Calculated properties

We ran r2SCAN on trigonal KNdBe4P4 in #164 and found that its volume of the unit cell is 175.1 Å³ and its number of atoms in the cell is 10.